DFT results

At the r2SCAN+rVV10 level, orthorhombic Cu2TlCsI4 [I222] shows a closest Cu–I contact distance of 2.43 Å, a closest Tl–I contact distance of 3.47 Å and a closest Cs–I contact distance of 3.72 Å.

According to DFT (r2SCAN), rhombohedral ZnRh2Ba [R3m] has a nearest-neighbour Rh–Rh distance of 2.55 Å, a closest Rh–Zn contact distance of 2.57 Å and a closest Ba–Rh contact distance of 3.04 Å.

According to DFT (r2SCAN), orthorhombic CoMg2La [Cmcm] has a closest La–Co contact distance of 2.22 Å and a closest Mg–Co contact distance of 2.78 Å.

At the r2SCAN+rVV10 level, orthorhombic CdHg2SeS2 [Cmc2_1] shows a closest Cd–S contact distance of 2.53 Å, a closest Hg–S contact distance of 2.55 Å and a closest Cd–Se contact distance of 2.64 Å.

At the DFT (r2SCAN) level, Sr2Ca5Sn3N2 [Cmmm] shows a closest Ca–N contact distance of 2.44 Å, a closest Sr–N contact distance of 2.45 Å, a nearest-neighbour Sn–Sn distance of 3.18 Å and a closest Ca–Sn contact distance of 3.32 Å.

At the DFT (r2SCAN) level, trigonal PuAlPbO6 [P-31c] shows a closest Al–O contact distance of 1.92 Å, a closest Pu–O contact distance of 2.00 Å and a closest Pb–O contact distance of 2.53 Å.

At the DFT (r2SCAN) level, YTaC2 [Pnma] shows a closest Ta–C contact distance of 2.13 Å and a closest Y–C contact distance of 2.50 Å.

According to r2SCAN+U, Mn3O4 [Pbcm] has a closest Mn–O contact distance of 1.93 Å.